DFT results

CrTeCl (space group P3m1) by r2SCAN+rVV10 (remark: the magnetic order is undecided) → total spin moment 3.0 μB per formula unit
monoclinic copper(II) oxide (space group C2/c) by revPBE+D3 → total spin moment 0.00 μB per formula unit
W<sub>2</sub>IrC (space group P-6m2) by DFT (PBE) → total spin moment 0.00 μB per formula unit
Ba<sub>3</sub>CoO<sub>5</sub> (space group I4/mcm) by r2SCAN+U → total spin moment 0.00 μB per formula unit
WGa (space group I4/mmm) by r2SCAN meta-GGA → total spin moment 0.00 μB per formula unit
Rb2As3 (space group Fmmm) by r2SCAN+rVV10 → total spin moment 0.00 μB per formula unit
Fe4V4Ge7 (space group I4/mmm) by DFT (PBE) → total spin moment 0.00 μB per formula unit
LaMn<sub>5</sub>Si<sub>3</sub> (space group Cmcm) by r2SCAN meta-GGA → total spin moment 0.00 μB per formula unit